ordered In<sub>0.5</sub>Ga<sub>3.5</sub>Sn (Cmmm) by r²SCAN → nearest neighbours (Ga–Ga) 2.57 Å, nearest neighbours (Ga–Sn) 2.93 Å, nearest neighbours (In–Ga) 3.06 Å
LaZnIn<sub>3</sub> (I-4m2) by r²SCAN → nearest neighbours (In–In) 2.73 Å, nearest neighbours (Zn–In) 2.81 Å, nearest neighbours (La–In) 3.57 Å
MgSiAsP (I2<sub>1</sub>2<sub>1</sub>2<sub>1</sub>) by r²SCAN → nearest neighbours (Si–P) 2.26 Å, nearest neighbours (Si–As) 2.35 Å, nearest neighbours (Mg–P) 2.56 Å
LaFe9Al4 (I4/mcm) by r²SCAN → nearest neighbours (Fe–Fe) 2.42 Å, nearest neighbours (Fe–Al) 2.52 Å, nearest neighbours (La–Al) 3.39 Å
ordered ZnSe<sub>0.5</sub>S<sub>0.5</sub> (P3m1) by r²SCAN → nearest neighbours (Zn–S) 2.33 Å, nearest neighbours (Zn–Se) 2.42 Å
Ce<sub>2</sub>NpHfN<sub>4</sub> (P2/m) by r²SCAN → nearest neighbours (Hf–N) 2.25 Å, nearest neighbours (Np–N) 2.39 Å, nearest neighbours (Ce–N) 2.49 Å
Ti17O24N6 (C2) by r2SCAN+U → nearest neighbours (Ti–O) 1.75 Å, nearest neighbours (Ti–N) 1.90 Å
F₆K₃Tm (P2₁/c, no. 14) by r²SCAN → nearest neighbours (Tm–F) 2.13 Å, nearest neighbours (K–F) 2.56 Å